r²SCAN+rVV10 run on Pna21 ZnGeN2(010) on I-4 Cu2ZnSnS4(001), fit 3 finished: work of separation = 1.83 J/m², shortest distance across = 1.89 Å, interface dipole = 0.893 eV
r²SCAN run on K2Li2US4 (space group C2/m, No. 12) finished: field gradient Vzz (K) = -0.66 ×10²¹ V/m², field gradient's asymmetry (K) = 0.28, quadrupole coupling size (K) = 0.956 MHz, highest NQR line (K) = 0.485 MHz, field gradient Vzz (Li) = -0.037 ×10²¹ V/m², field gradient's asymmetry (Li) = 0.42
PBEsol+DMFT run on ScCoPtAg (space group Pmmm, No. 47) finished: largest lasting moment of a d shell in the paramagnet = 0.877 μB, largest instantaneous moment of a d shell = 1.569 μB, mass enhancement of the quasiparticles = 2.479
r²SCAN+rVV10 run on La6IrBr11 (space group C2/m, No. 12) finished: nearest neighbours (La–Ir) = 2.58 Å, nearest neighbours (La–Br) = 3.02 Å
r²SCAN+rVV10 run on monoclinic dysprosium sesquioxide finished: bulk modulus = 165 GPa [experiment: Dy2O3 (Ia-3): bulk modulus 150 GPa (293 K)]
r²SCAN+rVV10 run on amorphous silicon-carbon (44 at.% Si and 56 at.% C, density 2.537 g/cm³) (remark: a learned potential made the glass; the glass is under strong stress) finished: harmonic heat capacity (100 K) = 0.171 J/(g K), harmonic heat capacity (150 K) = 0.350 J/(g K), harmonic heat capacity (200 K) = 0.519 J/(g K), harmonic heat capacity (250 K) = 0.663 J/(g K), harmonic heat capacity (300 K) = 0.779 J/(g K), harmonic heat capacity (400 K) = 0.944 J/(g K)
r²SCAN run on Zr3Pt3ZnAl2 (space group Amm2, No. 38) finished: plasma frequency = 3.47 eV, rms Fermi velocity = 3.86 ×10⁵ m/s, resistivity times mean free path = 18.7 ×10⁻¹⁶ Ω m², lowest plasma frequency = 1.33 eV, highest plasma frequency = 5.55 eV, resistivity times mean free path along best axis = 8.04 ×10⁻¹⁶ Ω m²
r²SCAN+rVV10 run on film of GeTe(111) [Fm-3m] on RbSmO2(0001) [R-3m] finished: work of separation = 0.27 J/m², shortest distance across = 3.46 Å, interface dipole = 2.45 eV
r²SCAN run on Sc5Mo2C7 (space group Cmmm, No. 65) finished: elastic constant (C11) = 405 GPa, elastic constant (C12) = 102 GPa, elastic constant (C13) = 62.4 GPa, elastic constant (C22) = 331 GPa, elastic constant (C23) = 89.0 GPa, elastic constant (C33) = 334 GPa
r²SCAN with spin–orbit coupling run on Ni3Pt2 (space group Fdd2, No. 43) finished: magnetic anisotropy constant = 0.63 MJ/m³, magnetic anisotropy energy = 0.084 meV per magnetic atom, magnetic anisotropy field = 2.7 T, magnetic hardness parameter = 1.52, bound on the energy product = 69 kJ/m³, spin magnetisation = 0.59 T
HSE06 run on Ba2Zn2B6O13 (space group P-1), (001) surface, ending in O over Zn, from the bulk band edges finished: surface ionization energy = 7.8 eV
r²SCAN+U shifted to the HSE06 gap run on BaCuFeF7 (space group C2, No. 5) finished: refractive index at long wavelengths = 1.55, electronic permittivity = 2.39, refractive index at 589 nm = 1.56, birefringence at long wavelengths = 0.023, birefringence at 589 nm = 0.024, Abbe number = 62
MGGAC run on TiIrSi (space group Pnma, No. 62), ε_[001] = +0.5%, uniaxial finished: density of states within about 0.4 eV of the Fermi level = 0.599 states/eV per atom
r²SCAN run on ZrTe2 (space group C2/m), (010) surface, 3.9 Å film finished: mean distance to the nearest neighbour = 2.773 Å, distance between the film's outermost nuclei = 3.912 Å, shortest distance between two atoms = 2.751 Å
HSE06 run on Fe8Os5Ir3Al31 (space group Pmm2, No. 25) finished: theoretical least direct gap = 0.89 eV
r²SCAN+rVV10 run on LiTl2SnI5 (space group Cmc21) finished: energy above hull = 2 meV/atom, cohesive energy = 2.70 eV/atom, density = 5.82 g/cm³, formation energy with spin-orbit coupling = -0.755 eV/atom
r²SCAN+rVV10 run on SrYAgTe3 (space group P2_1/m, No. 11) finished: field gradient Vzz (Ag) = 1.64 ×10²¹ V/m², field gradient's asymmetry (Ag) = 0.24, field gradient Vzz (Sr) = -2.21 ×10²¹ V/m², field gradient's asymmetry (Sr) = 0.37, quadrupole coupling size (Sr) = 16.3 MHz, highest NQR line (Sr) = 2.68 MHz
r²SCAN+rVV10 run on RbHg2InS4 (space group I222, No. 23) finished: energy above hull = 14 meV/atom, cohesive energy = 2.85 eV/atom, density = 5.45 g/cm³, formation energy with spin-orbit coupling = -0.702 eV/atom
r²SCAN run on Ta4Mn5Al (space group P4/mmm, No. 123) finished: interband ε2 (3 eV) = 23, interband ε2 (5 eV) = 14
HSE06 with spin–orbit coupling run on Na2GeS3 (space group P2_1/c, No. 14), p-type transport finished: Seebeck coefficient at 300 K (doping 1e+18 per cm³) = 508 μV/K, Seebeck coefficient at 300 K (doping 1e+19 per cm³) = 312 μV/K, Seebeck coefficient at 300 K (doping 1e+20 per cm³) = 135 μV/K, Seebeck coefficient at 300 K (doping 1e+21 per cm³) = 41 μV/K
r²SCAN with HSE06 band edges run on CaSc2O4 (space group Fd-3m), O vacancy, in the growth that favours it most (remark: further charges may be stable) finished: formation energy with Fermi level at valence band top (charge +2) = -6.58 eV, formation energy with Fermi level at valence band top (charge +1) = -3.64 eV, formation energy with Fermi level at valence band top (charge 0) = 0.51 eV
r²SCAN run on Ca3Rh2Ga3 (space group Pnma, No. 62), neutral V_{Rh}, μ_Rh at the Rh-rich limit finished: unrelaxed formation energy = 2.48 eV, change of net moment = 0.0 μB
r²SCAN+rVV10 run on CaPbGeBr6 (space group P-31c, No. 163) finished: energy above hull = 30 meV/atom, cohesive energy = 3.31 eV/atom, density = 4.54 g/cm³, formation energy with spin-orbit coupling = -1.241 eV/atom
r²SCAN+rVV10 with HSE06 band edges run on BiSbTe3 (space group P2/m, No. 10), Zr_{Bi}, growth conditions giving the lowest defect formation energy (remark: further charges may be stable) finished: formation energy with Fermi level at valence band top (charge +1) = 0.22 eV, formation energy with Fermi level at valence band top (charge 0) = 0.86 eV
HSE06 run on Er2HfS5 (space group Pnma, No. 62) (remark: 4f levels left out) finished: theoretical least direct gap = 2.07 eV, theoretical band gap with spin-orbit coupling = 2.02 eV, theoretical least direct gap with spin-orbit coupling = 2.02 eV
strained cells' levels (r²SCAN, without spin-orbit coupling) run on chalcopyrite CdSiSb2 finished: holes' deformation potential = 1.3 eV
r²SCAN run on Ca2As7I (space group P2_13, No. 198) finished: formation energy = -0.6 eV per atom
r²SCAN run on magnesium orthogermanate (space group Imma, No. 74) finished: highest phonon frequency = 797 cm-1, highest longitudinal phonon frequency at gamma = 797 cm-1, mean phonon frequency = 421 cm-1, Debye temperature of the mean phonon frequency = 807 K, widest phonon gap = 0 cm-1, zero point energy = 78.3 meV/atom
r²SCAN+rVV10 run on P42/mnm MoO2(100) on Pnma BaCO3(001) finished: shortest distance across = 2.87 Å, interface dipole = 1.86 eV
HSE06 with spin-orbit coupling run on Cu2MgSiTe4 (space group I-42m, No. 121) finished: excess of the least direct gap over the band gap by HSE06 with spin-orbit coupling = 0.07 eV, narrowing of HSE06's band gap by spin-orbit coupling = 0.22 eV
r²SCAN+rVV10 run on Sr3Th2ZrAs6 (space group C2/m) finished: electrons per atom (filled shells, As 4p) = 4.2, band centre from the valence band top (filled shells, As 4p) = -1.78 eV
r²SCAN run on SrCF (space group C2/m) finished: mean on site force constant (Sr) = 111 N/m, mean on site force constant (C) = 479 N/m, mean on site force constant (F) = 67 N/m